DFT results

Crystal & Space group & Theory & Cell volume V [Å³] & Number of atoms in the cell & Volume per atom [Å³] \\
\hline
TaW2ReSe8 & #25 & rVV10 & 257.2 & 12 & 21.43 \\